- cubic MoSrSe3 (Pm-3m): r2SCAN unit cell volume (Z = 1) 125.3 Å³, volume per atom 25.06 Å³
- trigonal CdMo2Ti3 (P-3m1): r2SCAN unit cell volume (6 atoms) 98.58 Å³
- orthorhombic Sn2PbBaO6 (Amm2): r2SCAN unit cell volume (Z = 2) 279.7 Å³
- monoclinic Pd2Ni2ZrHf2P4 (Pm): r2SCAN unit cell volume 171.5 Å³, number of formula units Z 1
- monoclinic Ag5Zn3La2 (C2): PBEsol unit cell volume (Z = 2) 413.7 Å³, volume per atom 20.68 Å³
- Th2PN2 (C2/m): r2SCAN unit cell volume (Z = 4) 424.8 Å³
- tetragonal Ga2FeMn (I4/mmm): r²SCAN+rVV10 unit cell volume 106.2 Å³, number of formula units Z 2
- trigonal Nb2ScC3 (P-3m1): r2SCAN unit cell volume (Z = 1) 69.54 Å³, volume per atom 11.59 Å³